Computed values

r2SCAN gives Zn₈MgLa₃ [R3m, rhombohedral] an E_hull of 83 meV atom⁻¹, a cohesive energy Ec of 2.39 eV/atom, a DOS(EF) of 0.42 per eV per atom, a Sommerfeld parameter γ from the bare DOS at EF of 11.9 mJ/(mol K²) and a density of 6.65 g/cm³.